| Formula | Space group | Method | Result |
|---|---|---|---|
| RbC3O3 | C2/m | r2SCAN | elastic stiffness constant C44 4.6 GPa; elastic stiffness constant C55 12.3 GPa; elastic stiffness constant C66 11.2 GPa; elastic stiffness constant C15 -11.5 GPa; elastic stiffness constant C25 -6.7 GPa; elastic stiffness constant C35 -2.2 GPa |
| Ca2O6RhTa | P2_1/c | r2SCAN | elastic stiffness constant C11 283 GPa; elastic stiffness constant C12 173 GPa; elastic stiffness constant C13 97.5 GPa; elastic stiffness constant C22 309 GPa; elastic stiffness constant C23 97.4 GPa; elastic stiffness constant C33 366 GPa |
| AgGa3La | I-4m2 | r2SCAN | elastic stiffness constant C11 134 GPa; elastic stiffness constant C12 46.3 GPa; elastic stiffness constant C13 59.3 GPa; elastic stiffness constant C33 137 GPa; elastic stiffness constant C44 52.5 GPa; elastic stiffness constant C66 44.0 GPa |
| As2Ba2O2Zn3 | I4/mmm | r2SCAN | elastic stiffness constant C11 144 GPa; elastic stiffness constant C12 59.4 GPa; elastic stiffness constant C13 40.2 GPa; elastic stiffness constant C33 86.3 GPa; elastic stiffness constant C44 43.4 GPa; elastic stiffness constant C66 57.3 GPa |
| As2Fe2NSr2 | C2/m | r2SCAN | elastic stiffness constant C44 35.4 GPa; elastic stiffness constant C55 42.7 GPa; elastic stiffness constant C66 38.9 GPa; elastic stiffness constant C15 -2.2 GPa; elastic stiffness constant C25 14.9 GPa; elastic stiffness constant C35 -7.7 GPa |
| Ba2F5O2V | P-1 | r2SCAN | elastic stiffness constant C11 55.0 GPa; elastic stiffness constant C12 31.4 GPa; elastic stiffness constant C13 50.2 GPa; elastic stiffness constant C22 87.1 GPa; elastic stiffness constant C23 35.1 GPa; elastic stiffness constant C33 96.9 GPa |
| Fe6GeV | P4/mmm | r2SCAN | elastic stiffness constant C11 236 GPa; elastic stiffness constant C12 25.0 GPa; elastic stiffness constant C13 143 GPa; elastic stiffness constant C33 215 GPa; elastic stiffness constant C44 109 GPa; elastic stiffness constant C66 31.2 GPa |
| As2Ca3InN | Immm | r2SCAN | elastic stiffness constant C11 126 GPa; elastic stiffness constant C12 31.4 GPa; elastic stiffness constant C13 39.0 GPa; elastic stiffness constant C22 152 GPa; elastic stiffness constant C23 20.0 GPa; elastic stiffness constant C33 133 GPa |
| Cu4Ga3La2Zn | P-4m2 | r2SCAN | elastic stiffness constant C11 155 GPa; elastic stiffness constant C12 41.1 GPa; elastic stiffness constant C13 78.0 GPa; elastic stiffness constant C33 111 GPa; elastic stiffness constant C44 29.4 GPa; elastic stiffness constant C66 16.9 GPa |
| O4TaTi | I4_1md | r2SCAN+U | elastic stiffness constant C11 484 GPa; elastic stiffness constant C12 36.2 GPa; elastic stiffness constant C13 157 GPa; elastic stiffness constant C33 357 GPa; elastic stiffness constant C44 101 GPa; elastic stiffness constant C66 45.9 GPa |
| IrMg2Si | P6_3/mmc | r2SCAN | elastic stiffness constant C11 275 GPa; elastic stiffness constant C12 122 GPa; elastic stiffness constant C13 46.0 GPa; elastic stiffness constant C33 151 GPa; elastic stiffness constant C44 76.7 GPa |
| PtAg5Zn6 | Immm | r2SCAN | elastic stiffness constant C11 182 GPa; elastic stiffness constant C12 108 GPa; elastic stiffness constant C13 55.8 GPa; elastic stiffness constant C22 125 GPa; elastic stiffness constant C23 108 GPa; elastic stiffness constant C33 170 GPa |